formula; symmetry; functional; mass per unit volume [g cm⁻³]; E_hull (compound itself excluded from the hull) [meV atom⁻¹]; cohesion energy [eV per atom]; density of states at the Fermi energy [per eV per atom]
Zr₉SiAs₈; R3̄; r²SCAN; 6.58; 66; 5.61; 0.49